When orthorhombic Zr6AlCrO2 (space group Amm2, No. 38) is calculated with HSE, the conventional cell volume (20 atoms) is 334.7 Å³. We ran HSE on Au2PSe (space group R-3m) and found that its unit-cell volume (hexagonal axes, Z = 3) is 222.5 Å³ and its volume per atom is 18.54 Å³. We ran r²SCAN on 4H-SiC (space group P63mc) and found that its unit cell volume is 82.59 Å³, its number of formula units Z is 4 and its volume per atom is 10.32 Å³. We ran r²SCAN+rVV10 on α-tetraphosphorus pentasulfide and found that its unit-cell volume (Z = 2) is 428.4 Å³. We ran DFT-LDA on Ga4As3Bi (space group P-43m) and found that its unit-cell volume is 196.9 Å³ and its number of formula units Z is 1. We ran vdW-DF on Cr2Fe2C (space group P4/mmm) (remark: doubtful) and found that its unit-cell volume is 53.44 Å³ and its number of atoms in the cell is 5. When hexagonal W4Mo3Te6S8 (space group P-6, No. 174) is calculated with r²SCAN+rVV10, the volume of the unit cell (Z = 1) is 473.1 Å³ and the volume per atom is 22.53 Å³. We ran WC on tetragonal CSi7 (space group P-4m2, No. 115) and found that its volume of the conventional unit cell is 138.4 Å³ and its number of formula units Z is 1. When hexagonal Y2ScAlO6 (space group P-6m2, No. 187) is calculated with SevenNet-0 (machine-learned potential), the conventional cell volume is 130.0 Å³, the number of atoms in the cell is 10 and the volume per atom is 13.00 Å³. We ran AM05 on TiNi (space group P-6m2) and found that its unit-cell volume (2 atoms) is 26.22 Å³. When orthorhombic GeSiO4 (space group C2221, No. 20) is calculated with r²SCAN, the unit cell volume is 343.9 Å³ and the number of formula units Z is 4. We ran SevenNet-l3i5+D3(BJ) (machine-learned potential) on SnAl2O4 (space group Cmcm) and found that its unit-cell volume (28 atoms) is 294.8 Å³. We ran r²SCAN on orthorhombic Sr4Pt3Ag (space group Pmm2, No. 25) and found that its cell volume (Z = 1) is 218.9 Å³ and its volume per atom is 27.36 Å³. We ran r²SCAN+rVV10 on triclinic BeGeW2Te6 (space group P-1, No. 2) and found that its volume of the conventional unit cell is 1631 Å³, its number of atoms in the cell is 60 and its volume per atom is 27.18 Å³. When tetragonal Zr2Ga (space group I4/mcm, No. 140) is calculated with r²SCAN+D4, the volume of the unit cell is 242.8 Å³, the number of atoms in the cell is 12 and the volume per atom is 20.23 Å³. When orthorhombic Sn3ZnO4 (space group Cmmm, No. 65) is calculated with GGA-PBEsol, the unit cell volume (Z = 2) is 224.1 Å³.